Computed values

We ran PBEsol on IrPt3 (Pm-3m, #221) and found that its cell volume is 58.95 Å³, its number of atoms in the cell is 4 and its volume per atom is 14.74 Å³.
When Ag3CdF6 (P21/c, #14) is calculated with r2SCAN, the unit cell volume is 295.0 Å³ and the number of formula units Z is 2.
We ran r2SCAN+U on LaAuRuO4 (Pmc21, #26) and found that its unit cell volume is 965.3 Å³ and its number of formula units Z is 10.
We ran PBEsol on ordered CaZr0.5Ti0.5O3 (P4/mmm, #123) and found that its unit cell volume (10 atoms) is 126.5 Å³ and its volume per atom is 12.65 Å³.
We ran PBE+D3(BJ) on ordered Zr0.5Ti0.5SnS4 (P2/m, #10) and found that its conventional cell volume (12 atoms) is 255.2 Å³.
When TaVSi2As2 (P4mm, #99) is calculated with r2SCAN, the unit cell volume (6 atoms) is 91.07 Å³.
When Cu2CdGeS2Te2 (P1, #1) is calculated with PBEsol, the unit-cell volume is 186.7 Å³ and the number of atoms in the cell is 8.
When ordered Al0.5In0.5P0.5Sb0.5 (Pmm2, #25) is calculated with PBEsol, the unit cell volume is 107.9 Å³ and the number of atoms in the cell is 4.
We ran r2SCAN+D3(BJ) on CuAgAu2In2Al2Te8 (C2, #5) and found that its conventional cell volume (32 atoms) is 976.2 Å³.
We ran vdW-DF-cx on Pb4CdS3Se2 (I4mm, #107) and found that its cell volume (Z = 2) is 525.0 Å³.
We ran r2SCAN on TiTaRe2 (Fm-3m, #225) and found that its unit cell volume (16 atoms) is 249.6 Å³ and its volume per atom is 15.60 Å³.
When GaN (P63/mmc) is calculated with PBEsol, the volume of the unit cell is 39.20 Å³ and the number of formula units Z is 2.
We ran r2SCAN on CeY2PuO8 (Pmmm, #47) and found that its unit-cell volume is 152.2 Å³ and its number of atoms in the cell is 12.
When BiSb (Fm-3m, #225) is calculated with LDA, the conventional cell volume (8 atoms) is 245.7 Å³.
When Mg4P2BrCl (I-4) is calculated with PBEsol, the unit cell volume (16 atoms) is 412.3 Å³.
When fluorite-type CoSi2 is calculated with PET-OMat-S (machine-learned potential), the volume of the conventional unit cell is 153.7 Å³ and the number of atoms in the cell is 12.
We ran MACE-MPA-0+D3(BJ) (machine-learned potential) on Sb4AsTe4Br (Cm, #8) and found that its cell volume (20 atoms) is 611.2 Å³.
When KAu (Cmcm, #63) is calculated with PET-OMAD-S (machine-learned potential), the unit-cell volume (Z = 4) is 253.1 Å³.
When rock-salt BaS (Fm-3m) is calculated with PBE, the volume of the conventional unit cell is 267.6 Å³ and the number of atoms in the cell is 8.
We ran mBEEF on Cr3Ir (Pm-3n) and found that its cell volume V (Z = 2) is 94.69 Å³.
When CaPb2Br6 (P312, #149) is calculated with rev-vdW-DF2, the conventional cell volume (Z = 1) is 316.2 Å³.
When Pd3Cu (I4/mmm, #139) is calculated with HSE06, the unit cell volume is 114.4 Å³ and the number of atoms in the cell is 8.
We ran rigid-ion Morse (force field) on ZrTiO4 (I-4m2) and found that its volume of the conventional unit cell (12 atoms) is 155.0 Å³.
We ran PBEsol on Ta2NiGe (P21/m) and found that its unit cell volume (Z = 2) is 120.7 Å³.